Computed values

With DFT-r2SCAN, we obtain for the (100) surface of Ni6SnTe2 (I4mm) (5.6 Å film) a work function of 4.57 eV.